Calculated properties

r2SCAN predicts that orthorhombic K3Au5In (#74) has an electrons per atom (filled shells, In 5p) of 2.4 and a band centre from the Fermi level (filled shells, In 5p) of -1.99 eV.

r²SCAN+U gives trigonal CrVWO6 (#163) an electrons per atom (filled shells, O 2p) of 4.9 and a band centre from the valence band top (filled shells, O 2p) of -4.35 eV.

r²SCAN+rVV10 gives Zr2Te3 (C2/m) an electrons per atom (filled shells, Zr 4d) of 3.1, a band centre from the Fermi level (filled shells, Zr 4d) of -2.95 eV, an electrons per atom (filled shells, Te 5s) of 1.7, a band centre from the Fermi level (filled shells, Te 5s) of -12.02 eV, an electrons per atom (filled shells, Te 5p) of 4.4 and a band centre from the Fermi level (filled shells, Te 5p) of -3.69 eV.

r2SCAN gives trigonal Ag2Au9Ga4 (#164) an electrons per atom (filled shells, Ag 4d) of 9.8, a band centre from the Fermi level (filled shells, Ag 4d) of -4.53 eV, an electrons per atom (filled shells, Au 5d) of 9.7, a band centre from the Fermi level (filled shells, Au 5d) of -4.84 eV, an electrons per atom (filled shells, Ga 4s) of 1.4 and a band centre from the Fermi level (filled shells, Ga 4s) of -6.74 eV.

r2SCAN predicts that triclinic Mn7Al12 (#2) has an electrons per atom (filled shells, Mn 3d) of 5.9, a band centre from the Fermi level (filled shells, Mn 3d) of -2.17 eV, an electrons per atom (filled shells, Al 3p) of 2.3 and a band centre from the Fermi level (filled shells, Al 3p) of -3.74 eV.

r²SCAN+rVV10 predicts that monoclinic K3YAc2Se6 (#12) has an electrons per atom (filled shells, Se 4p) of 4.8 and a band centre from the valence band top (filled shells, Se 4p) of -1.11 eV.

r2SCAN gives orthorhombic Cs4Cd2PbGe (#38) an electrons per atom (filled shells, Pb 6p) of 3.9, a band centre from the valence band top (filled shells, Pb 6p) of -0.98 eV, an electrons per atom (filled shells, Ge 4s) of 1.8, a band centre from the valence band top (filled shells, Ge 4s) of -7.33 eV, an electrons per atom (filled shells, Ge 4p) of 3.9 and a band centre from the valence band top (filled shells, Ge 4p) of -1.08 eV.

r²SCAN+rVV10 predicts that triclinic C22H18Cr2HgO10 (#2) has an electrons per atom (filled shells, Cr 3d) of 5.2, a band centre from the valence band top (filled shells, Cr 3d) of -1.58 eV, an electrons per atom (filled shells, Hg 5d) of 9.9, a band centre from the valence band top (filled shells, Hg 5d) of -5.82 eV, an electrons per atom (filled shells, H 1s) of 0.7 and a band centre from the valence band top (filled shells, H 1s) of -5.91 eV.